DFT-r2SCAN run on monoclinic YRuGa2 (space group P21/m) finished: distance to the convex hull = 18 meV atom⁻¹, cohesive energy = 4.65 eV atom⁻¹, DOS(EF) = 0.48 per eV per atom, bare Sommerfeld coefficient = 4.52 mJ/(mol K²), mass density = 7.59 g cm⁻³